First-principles data

1. orthorhombic SnPb2SeTe2 in #44: PET-OMat-S (machine-learned potential) lowest optical phonon frequency at Γ (imaginary shown as negative) -28.95 cm-1
2. orthorhombic SnAg5Ca6 in #71: r2SCAN ε2^inter(3 eV) 5.5, ε2^inter(5 eV) 3.8
3. orthorhombic Pt5Ca6 in #71: r2SCAN absorption cross section per particle volume (C_abs/V) for a small sphere immersed in water, 400 to 700 nm 31 μm²/μm³, absorption cross section per particle volume (C_abs/V) for a small sphere immersed in water, 700 to 1350 nm 4.9 μm²/μm³
4. tetragonal CrHf2B2 in #127: r²SCAN + spin-orbit coupling μ_orb of Cr (spins ∥ c) -0.055 Bohr magnetons, orbital magnetic moment of chromium with spins along [110] -0.069 Bohr magnetons
5. P2/c YTaO4(001) on F-43m GaP(110): r²SCAN+rVV10 separation work 0.756 J m⁻², minimum atom–atom distance between film and substrate 1.92 Å, interface dipole Δ -0.656 eV
6. tetragonal Sn2ZnAuSr in #119: r2SCAN density of states at the Fermi level with spin-orbit coupling 0.25 per eV per atom
7. orthorhombic AmB2H8 in #43: r2SCAN valence band effective density of states Nv at 300 K 9.7e+19 cm⁻³, VB1–VB2 splitting in the spin channel of the VBM 0.01 eV
8. hexagonal PtZr6As2 in #189: r2SCAN average volume of zirconium atoms by Bader partitioning 17.2 Å³, average volume of platinum atoms by Bader partitioning 27.2 Å³, average volume of arsenic atoms by Bader partitioning 25.8 Å³
9. tetragonal Ni12CoSb3 in #123: r2SCAN magnetic polarization J 0.23 T, spin polarization at the Fermi level -48 %
10. tetragonal OsK3S4 in #139: MACE-MPA-0 (machine-learned potential) (remark: doubtful: it relaxed to a cell whose proportions differ from the given one's by over 8%) mean atomic volume 31.5 A^3/atom
11. monoclinic Co2MgNa3O6 in #5: r²SCAN + spin-orbit coupling magnetocrystalline anisotropy constant 0.38 MJ/m³, magnetic anisotropy energy (MAE) 0.28 meV per magnetic atom
12. LaPt3Ga4 in P4/mmm, (001) surface, ending in half a plane of La over Pt: r2SCAN direction-averaged surface stress (tensile positive) -0.9 N/m